DFT results

At the DFT (LDA) level, YSc2Al2N5 (space group I4mm) shows a conventional cell volume (Z = 2) of 216.0 Å³. At the PET-OMat-S (machine-learned potential) level, the iridium cobalt silicide IrCoSi2 (space group P2_1, no. 4) shows a conventional cell volume of 98.54 Å³ and a number of atoms in the cell of 8. According to DFT-PBEsol, GaInSbAs (space group Cc, no. 9) has a unit-cell volume of 451.2 Å³ and a number of formula units Z of 4. According to r2SCAN+rVV10, Hg3SbO2F6 (space group R-3m, no. 166) has a conventional cell volume (hexagonal axes) of 569.9 Å³, a number of formula units Z of 3 and a volume per atom of 15.83 Å³. At the PET-OMAD-S (machine-learned potential) level, Ge2Si (space group I41/amd) shows a volume of the unit cell of 260.3 Å³ and a number of formula units Z of 4. At the SevenNet-l3i5 (machine-learned potential) level, the strontium calcium zirconium oxide SrCaZr2O6 (space group P4/mmm, no. 123) shows a cell volume V of 146.1 Å³, a number of formula units Z of 1 and a volume per atom of 14.61 Å³. According to r2SCAN+U, the iridium vanadium oxide IrVO5 (space group C2/c, no. 15) has a conventional cell volume (Z = 4) of 366.5 Å³ and a volume per atom of 13.09 Å³. According to SevenNet-l3i5 (machine-learned potential), anti-Ruddlesden-Popper Sr4Sb2O has a cell volume of 435.3 Å³ and a number of atoms in the cell of 14. According to Stillinger-Weber (force field), Hg2STe (space group P3m1) has a unit-cell volume of 116.1 Å³ and a number of formula units Z of 1. According to DFT-HSE06, FeRh2Sn (space group I4/mmm) (remark: not the ground state) has a volume of the unit cell (8 atoms) of 120.3 Å³ and a volume per atom of 15.03 Å³. At the HSEsol+SOC level, Nb4PdIn intermetallic (space group P2/m, no. 10) shows a unit cell volume of 103.8 Å³ and a number of formula units Z of 1. According to MACE-MPA-0 (machine-learned potential), the barium titanium ruthenium oxide Ba4TiRuO8 (space group Cmmm, no. 65) has a unit cell volume (Z = 2) of 445.1 Å³.